Computed values

* TlMnVF6 (C2, #5): r²SCAN+U Curie transition temperature 11 K, mean-field ordering temperature 31 K, asymptotic Curie temperature 22 K, magnon bandwidth W 11 meV
* FeTiRuO6 (P-31c, #163): r²SCAN Curie transition temperature 550 K, mean-field ordering temperature 755 K, asymptotic Curie temperature -665 K, spin-wave stiffness 874 meV Å², exchange stiffness parameter 7.5 pJ/m
* Ba2ScMoO6 (P42/mnm): r²SCAN+U Curie transition temperature 17 K, mean-field ordering temperature 30 K, asymptotic Curie temperature 30 K, magnon bandwidth W 49 meV
* HfTi3Mn4 (P4/mmm, #123): r²SCAN Curie transition temperature 1230 K, mean-field ordering temperature 1660 K, magnon bandwidth W 816 meV